Computed values

Formula  Symmetry  Method  Remark  Result
zirconium vanadium oxide (ZrV2O6)  Cm  r2SCAN  -  cell volume V 202.9 Å³; number of formula units Z 2
K3Mg2BiO6  C2/m  SevenNet-l3i5 (machine-learned potential)  -  unit cell volume 342.1 Å³; number of formula units Z 2
Cd4SSe3  Pm  PBEsol  -  unit cell volume 217.9 Å³; number of formula units Z 1
cadmium mercury zinc telluride (CdHg2Zn2Te5)  I-4m2  r2SCAN  -  cell volume V 650.9 Å³; number of atoms in the cell 20; volume per atom 32.54 Å³
BeHg3Se2Te2  Pmm2  SG4  -  unit cell volume 225.6 Å³; number of atoms in the cell 8
Ca-Cu-Al-Sn compound Ca3CuAl3Sn2  P-62m  r2SCAN  -  unit cell volume 203.9 Å³; number of atoms in the cell 9; volume per atom 22.66 Å³
BaNiCl6  R-3m  r2SCAN  -  conventional cell volume (hexagonal axes) 589.1 Å³; number of formula units Z 3
PbB2O3F2  P31m  BEEF-vdW  -  unit cell volume 89.06 Å³; number of atoms in the cell 8
Au-Al compound Au3Al  Immm  MACE-MPA-0 (machine-learned potential)  doubtful: it relaxed to a cell whose proportions differ from the given one's by over 8%  conventional cell volume 138.2 Å³; number of formula units Z 2
Pd-Ag compound Pd3Ag  I4/mmm  PBE  -  cell volume V (Z = 2) 128.2 Å³; volume per atom 16.02 Å³
Ga3Al5Sb2As6  Cm  r2SCAN  -  cell volume V 778.5 Å³; number of atoms in the cell 32
palladium gallium fluoride (PdGa2F8)  C2/m  rev-vdW-DF2  doubtful  unit cell volume 267.6 Å³; number of atoms in the cell 22